TiCdLi2O4 (I-42m, tetragonal); r2SCAN; unit cell volume: 190.2 Å³; number of atoms in the cell: 16; volume per atom: 11.89 Å³
rock-salt TiC (Fm-3m); PBEsol; unit cell volume: 79.13 Å³; number of atoms in the cell: 8; volume per atom: 9.891 Å³